Computed values

r²SCAN+rVV10 predicts that C2H3AgN6O2 (P21/c) has an energy above hull of 533 meV/atom, a cohesive energy of 4.22 eV/atom and a density of 3.07 g/cm³.
r²SCAN+rVV10 predicts that monoclinic RbCeSnSe₃ (P2₁/m, No. 11) has an energy above hull of 44 meV/atom, a cohesive energy of 4.25 eV/atom, a density of 4.67 g/cm³ and a formation energy with spin-orbit coupling of -1.456 eV/atom.
r²SCAN+U gives triclinic NaFe₄Mo₅O₂₀ (P1̄, No. 2) an energy above hull of 9 meV/atom and a density of 4.04 g/cm³.
DFT-r2SCAN gives KNaZn2P2 (P-3m1) an energy above hull of 0.0 meV/atom, a cohesive energy of 2.51 eV/atom and a density of 3.21 g/cm³.
DFT-r2SCAN predicts that triclinic Zr₇O₁₁N₂ (P1, No. 1) has an energy above hull of 36 meV/atom, a cohesive energy of 7.40 eV/atom and a density of 5.96 g/cm³.
r²SCAN+U predicts that monoclinic Li₂V(CO₃)(PO₄) (P2₁, No. 4) has an energy above hull of 25 meV/atom and a density of 2.79 g/cm³.
r²SCAN+rVV10 gives triclinic C₃H₄BN₂Cl₃ (P1̄, No. 2) an energy above hull of 143 meV/atom, a cohesive energy of 4.53 eV/atom and a density of 1.81 g/cm³.
r²SCAN+rVV10 predicts that KCmGeSe4 (P21) has an energy above hull of 0.0 meV/atom, a cohesive energy of 4.12 eV/atom, a density of 5.61 g/cm³, a net moment of 0.00 μB per formula unit and a formation energy with spin-orbit coupling of -1.258 eV/atom.